Calculated properties

SnBeP₂ [I4̄2d, No. 122]; r²SCAN; 300 K volume 20.06 Å³ per atom; mass density at 300 K 3.93 g/cm3; B_static 79 GPa; B(0 K) 77 GPa; B(300 K) 77 GPa; Cp at 300 K 82.0 J/(mol K)
Rb5PdAs2 [P63/mmc]; r²SCAN+rVV10; E_hull 6 meV atom⁻¹; cohesion energy 2.27 eV atom⁻¹; N(E_F) 0.28 per eV per atom; bare linear specific-heat coefficient γ_b 5.36 mJ/(mol K²); ρ 3.85 g/cm3
Sc2NiIr5B2 [P4/mbm]; r²SCAN; E_hull 28 meV atom⁻¹; cohesion energy 6.82 eV atom⁻¹; N(E_F) 0.31 per eV per atom; bare linear specific-heat coefficient γ_b 7.4 mJ/(mol K²); ρ 14.37 g/cm3; formation enthalpy with spin-orbit coupling -0.734 eV atom⁻¹
ZrRhAg2 [I4/mmm]; r²SCAN; E_hull 84 meV atom⁻¹; cohesion energy 4.57 eV atom⁻¹; N(E_F) 0.26 per eV per atom; bare linear specific-heat coefficient γ_b 2.44 mJ/(mol K²); ρ 10.03 g/cm3
TbZn [Pm-3m]; r²SCAN; E_hull 0.0 meV atom⁻¹; N(E_F) 0.98 per eV per atom; bare linear specific-heat coefficient γ_b 4.62 mJ/(mol K²); ρ 8.25 g/cm3; total mag. moment w/o 4f contribution 0.26 μB per formula unit
CsHS₂O₇ [P1̄, No. 2]; r²SCAN; isochoric molar heat capacity at 50 K 62 J/(mol K); isochoric molar heat capacity at 100 K 94 J/(mol K); isochoric molar heat capacity at 200 K 135 J/(mol K); isochoric molar heat capacity at 298 K 168 J/(mol K); isochoric molar heat capacity at 600 K 223 J/(mol K); isochoric molar heat capacity at 1000 K 250 J/(mol K)
Zn₁₁RuHf [C2/m, No. 12]; r²SCAN; E_hull 72 meV atom⁻¹; cohesion energy 2.34 eV atom⁻¹; N(E_F) 0.37 per eV per atom; bare linear specific-heat coefficient γ_b 11.2 mJ/(mol K²); ρ 8.73 g/cm3; formation enthalpy with spin-orbit coupling -0.116 eV atom⁻¹
Ni₂Rh₅ [I4/mmm, No. 139], at a pressure of 2 GPa; PBEsol+DMFT; electronic heat capacity coefficient 38.066 mJ/(mol K²)